compound, space group, case, method, mean ε_trans [%]
V₂Ta₃Nb₂C₇, #160, +1.6% uniaxial deformation along [0001], DFT-r2SCAN, -0.406
WC-type ruthenium monoboride, -, +0.8% uniaxial deformation along [11-20], DFT-r2SCAN, -0.183